First-principles data

Formula	Space group	System	Method	Atomic volume [A^3/atom]
Cd₃GaSbTe₃	R3m, rhombohedral	-	r2SCAN+rVV10	33.1
intermetallic Li₂CdAl	Pmma, orthorhombic	-	r2SCAN	17.0
yttrium silver silicide (YAgSi)	P-62m, hexagonal	-	LDA	18.8
strontium molybdenum sulfide (SrMoS₃)	Pm-3m, cubic	at 6 GPa	r2SCAN	20.3